DFT results

At the r2SCAN+rVV10 level, body-centered cubic sodium(110) on a tetragonal magnesium fluoride (110) substrate (remark: this method failed a lab check: work of separation) shows an ideal work of separation (W_sep) of 0.494 J/m².
According to r2SCAN+rVV10, orthorhombic zirconium digermanide (001) on a cubic lithium bromide (100) substrate, coincidence cell 2 (remark: this method failed a lab check: work of separation) has an ideal work of separation (W_sep) of 0.568 J/m².
At the r2SCAN+rVV10 level, body-centered cubic tungsten(110) on a tetragonal germanium dioxide (100) substrate (remark: this method failed a lab check: work of separation) shows an ideal work of separation (W_sep) of 3.08 J/m².
According to r2SCAN+rVV10, Fm-3m MgO(100) on P63/mmc InGaO3(11-20) has an ideal work of separation (W_sep) of 1.07 J/m², a shortest interatomic distance across the interface of 2.19 angstrom and an interface dipole barrier of -0.699 eV.
According to r2SCAN+rVV10, tetragonal tin dioxide (100) on a cubic strontium telluride (100) substrate has an ideal work of separation (W_sep) of 1.04 J/m², a shortest interatomic distance across the interface of 2.36 angstrom and an interface dipole barrier of 1.99 eV.
At the r2SCAN+rVV10 level, P4/nmm SnO(001) on Fm-3m CsF(100) shows an ideal work of separation (W_sep) of 0.161 J/m², a shortest interatomic distance across the interface of 4.01 angstrom and an interface dipole barrier of 0.224 eV.
According to r2SCAN+rVV10, Fm-3m NaCl(100) on Pmc21 AlInN2(100) [wurtzite (11-20)] has an ideal work of separation (W_sep) of 1.12 J/m², a shortest interatomic distance across the interface of 2.29 angstrom and an interface dipole barrier of -2.40 eV.
At the r2SCAN+rVV10 level, layered perovskite Ca₃Ti₂O₇(100) on a cubic rubidium selenide (110) substrate, coincidence cell 2 shows an ideal work of separation (W_sep) of 0.364 J/m², a shortest interatomic distance across the interface of 2.93 angstrom and an interface dipole barrier of 0.226 eV.
According to r2SCAN+rVV10, rhombohedral antimony telluride (0001) on a hexagonal BaAgP(0001) substrate has an ideal work of separation (W_sep) of 0.81 J/m², a shortest interatomic distance across the interface of 3.55 angstrom and an interface dipole barrier of 2.95 eV.
According to r2SCAN+rVV10, cubic lead selenide (111) on a trigonal CaMg₂As₂(0001) substrate has an ideal work of separation (W_sep) of 0.77 J/m², a shortest interatomic distance across the interface of 2.67 angstrom and an interface dipole barrier of 0.04 eV.
According to r2SCAN+rVV10, CuAu(101) on ZnF2(110) (rutile structure) (remark: this method failed a lab check: a work of adhesion's change between two substrates) has a separation work of 0.64 J/m², an adhesion energy Wad (capped at twice the metal's surface energy) of 0.64 J/m² and a contact angle (CA) of 123 deg.
At the r2SCAN+rVV10 level, M-LiTa₃O₈(010) on a cubic scandium oxide (100) substrate shows an ideal work of separation (W_sep) of 1.80 J/m², a shortest interatomic distance across the interface of 1.85 angstrom and an interface dipole barrier of 0.861 eV.
At the r2SCAN+rVV10 level, Pm-3m TmTl(110) on F-43m LiAlSi(110) (remark: this method failed a lab check: work of separation) shows an ideal work of separation (W_sep) of 1.54 J/m².
At the r2SCAN+rVV10 level, cubic cadmium telluride (100) on a matlockite-type lead fluorobromide (001) substrate shows an ideal work of separation (W_sep) of 0.19 J/m², a shortest interatomic distance across the interface of 3.24 angstrom and an interface dipole barrier of 0.15 eV.
According to r2SCAN+rVV10, orthorhombic Pt₂Ge₃(100) on a tetragonal InGaSb₂(100) [zincblende (110)] substrate (remark: this method failed a lab check: work of separation) has an ideal work of separation (W_sep) of 1.71 J/m².
At the r2SCAN+rVV10 level, H-phase Ti₂AlN(0001) on an AlB2-type ThNi₂(101̄1) substrate shows an ideal work of separation (W_sep) of 3.92 J/m², a shortest interatomic distance across the interface of 2.48 angstrom and a work function of Ti₂AlN minus that of ThNi₂ of 1.45 eV.
According to r2SCAN+rVV10, bcc cesium(110) on a cubic MgAu(110) substrate has an ideal work of separation (W_sep) of 0.725 J/m², a shortest interatomic distance across the interface of 3.40 angstrom and a work function of Cs minus that of MgAu of -2.04 eV.
At the r2SCAN+rVV10 level, cubic barium selenide (100) on a rhombohedral KPrTe₂(101̄4) substrate shows an ideal work of separation (W_sep) of 0.80 J/m², a shortest interatomic distance across the interface of 3.09 angstrom and an interface dipole barrier of -0.99 eV.
At the r2SCAN+rVV10 level, cubic TiIr₃(100) on a tetragonal NbPd₃(001) substrate shows an ideal work of separation (W_sep) of 7.29 J/m², a shortest interatomic distance across the interface of 2.70 angstrom and a work function of TiIr₃ minus that of NbPd₃ of 0.367 eV.
At the r2SCAN+rVV10 level, mullite-type Bi₂Al₄O₉(010) on a cubic gallium arsenide (110) substrate shows an ideal work of separation (W_sep) of 0.449 J/m², a shortest interatomic distance across the interface of 1.92 angstrom and an interface dipole barrier of -1.27 eV.
According to r2SCAN+rVV10, Pm-3m Rb3AuO(110) on P-3m1 MgCl2(0001) has an ideal work of separation (W_sep) of 0.137 J/m², a shortest interatomic distance across the interface of 3.34 angstrom and an interface dipole barrier of -0.613 eV.
At the r2SCAN+rVV10 level, monoclinic Bi₂Se₃O₁₀(111̄) on a trigonal tellurium(101̄0) substrate shows an ideal work of separation (W_sep) of 0.22 J/m², a shortest interatomic distance across the interface of 2.94 angstrom and an interface dipole barrier of 0.24 eV.
At the r2SCAN+rVV10 level, orthorhombic perovskite yttrium scandate (100) on a M'-type gadolinium tantalate (001) substrate shows an ideal work of separation (W_sep) of 1.72 J/m², a shortest interatomic distance across the interface of 2.17 angstrom and an interface dipole barrier of -0.55 eV.
At the r2SCAN+rVV10 level, α-Co₂Si(100) on an orthorhombic TaVO₅(100) substrate (remark: this method failed a lab check: work of separation) shows an ideal work of separation (W_sep) of 1.18 J/m².
At the r2SCAN+rVV10 level, delafossite PtCoO₂(112̄0) on a tetragonal Zr₃GeO₈(101) substrate (remark: this method failed a lab check: work of separation) shows an ideal work of separation (W_sep) of 2.40 J/m².
According to r2SCAN+rVV10, rhombohedral bismuth telluride (0001) on a rhombohedral zinc metagermanate (0001) substrate has an ideal work of separation (W_sep) of 0.432 J/m², a shortest interatomic distance across the interface of 2.95 angstrom and an interface dipole barrier of -0.534 eV.
According to r2SCAN+rVV10, trigonal platinum diselenide (0001) on a cubic TiW(100) [bcc (100)] substrate has an ideal work of separation (W_sep) of 2.76 J/m², a shortest interatomic distance across the interface of 2.44 angstrom and a work function of PtSe₂ minus that of TiW of 1.11 eV.
At the r2SCAN+rVV10 level, orthorhombic La₂TiO₅(001) on an indium monoselenide (0001) (P6̄m2) substrate shows an ideal work of separation (W_sep) of 0.212 J/m², a shortest interatomic distance across the interface of 3.28 angstrom and an interface dipole barrier of -0.601 eV.
At the r2SCAN+rVV10 level, orthorhombic TiP₂S₆(100) on a cubic aluminum phosphide (100) substrate shows an ideal work of separation (W_sep) of 0.64 J/m², a shortest interatomic distance across the interface of 2.16 angstrom and an interface dipole barrier of 0.16 eV.
At the r2SCAN+rVV10 level, CaF2-type nickel disilicide (110) on a tetragonal Nb₅Te₄(110) substrate shows an ideal work of separation (W_sep) of 1.10 J/m², a shortest interatomic distance across the interface of 2.54 angstrom and a work function of NiSi₂ minus that of Nb₅Te₄ of 0.80 eV.
According to r2SCAN+rVV10, face-centered cubic gold(111) on an orthorhombic YCuS₂(001) substrate (remark: this method failed a lab check: work of separation) has an ideal work of separation (W_sep) of 0.636 J/m².
According to r2SCAN+rVV10, hexagonal lithium peroxide (112̄0) on a trigonal tellurium(101̄0) substrate has an ideal work of separation (W_sep) of 0.37 J/m², a shortest interatomic distance across the interface of 2.77 angstrom and an interface dipole barrier of -0.46 eV.